According to Stillinger-Weber (force field), monoclinic Cd₄S₃Te in Cm, #8 has a cell volume of 430.9 Å³, a number of formula units Z of 2 and a volume per atom of 26.93 Å³. According to r2SCAN, orthorhombic SrIrPdAl₅ in Imm2, #44 has a cell volume (16 atoms) of 302.7 Å³. According to MACE-MPA-0 (machine-learned potential), cubic MgAg₄Sn in F4̄3m, #216 has a cell volume (24 atoms) of 493.2 Å³. At the PET-OMat-S (machine-learned potential) level, rhombohedral MgMnCo₂ in R3̄m, #166 shows a cell volume (hexagonal axes, Z = 3) of 145.4 Å³. According to PBEsol, trigonal Pt₂Ni₃Sn₄ in P3m1, #156 has a cell volume of 154.9 Å³ and a number of formula units Z of 1. According to r2SCAN+D4, Pt3Te in I4/mmm has a cell volume (16 atoms) of 309.1 Å³. According to r2SCAN+rVV10, CaMgGeO₄ olivine has a cell volume of 354.5 Å³ and a number of atoms in the cell of 28. At the r2SCAN+rVV10 level, monoclinic ordered SrTe₀.₂₅Se₀.₇₅ in P2/c, #13 shows a cell volume of 512.5 Å³ and a number of atoms in the cell of 16.